Within r²SCAN+U, TlPuBr5 (C2/c) is found to have a cell volume per atom of 38.8 A^3/atom.
Within MACE-MPA-0+D3(BJ) (machine-learned potential), wolframite-type NiMoO4 (-1% biaxial strain in the (001) plane) (remark: not the ground state) is found to have a cell volume per atom of 10.8 A^3/atom.
Within DFT-r2SCAN, ZrNiCu4 (F-43m) is found to have a cell volume per atom of 13.0 A^3/atom.
Within DFT-HSE06, AlBNSb (Pmm2) is found to have a cell volume per atom of 14.3 A^3/atom.